Calculated properties

Calculations on clinopyroxene magnesium metagermanate (MgGeO3) in C2/c with r2SCAN, quasi-harmonic to first order, at constant pressure, with the electrons' part, if any yield a C$_p$(300 K) from r2SCAN of 90.0 J/(mol K).

Calculations on NbFePt$_4$ in C2/m with r2SCAN meta-GGA yield a formation energy relative to the convex hull of 81 meV atom⁻¹, an E$_{coh}$ per atom of 6.15 eV atom⁻¹, a DOS at E$_F$ of 0.55 per eV per atom, a γ$_{band}$ of 7.74 mJ/(mol K²), a crystallographic density D$_x$ of 16.95 g/cm³ and an E$_{form}$ (SOC) of -0.495 eV atom⁻¹.

With r2SCAN meta-GGA, we obtain for AuZn2Ga8 in C2/m a formation energy relative to the convex hull of 105 meV atom⁻¹, an E$_{coh}$ per atom of 2.60 eV atom⁻¹, a DOS at E$_F$ of 0.28 per eV per atom, a γ$_{band}$ of 7.2 mJ/(mol K²), a crystallographic density D$_x$ of 7.20 g/cm³ and an E$_{form}$ (SOC) of 0.036 eV atom⁻¹.

Calculations on Ca4PdAg in C2/c with r2SCAN meta-GGA yield a formation energy relative to the convex hull of 31 meV atom⁻¹, an E$_{coh}$ per atom of 2.91 eV atom⁻¹, a DOS at E$_F$ of 0.57 per eV per atom, a γ$_{band}$ of 7.98 mJ/(mol K²) and a crystallographic density D$_x$ of 3.42 g/cm³.